formula & symmetry & case & method & energy of cleavage [J/m²] \\
\hline
rhombohedral SrTl$_{2}$O$_{2}$ & R$\bar{3}$m, rhombohedral & freestanding sheet, N = 2 layers & rVV10 & 0.45 \\
monoclinic HBiSe$_{2}$O$_{6}$ & Cc, monoclinic & freestanding sheet, 1 monolayer & PET-MAD-S 1.6+D3(BJ) (machine-learned potential) & 0.34 \\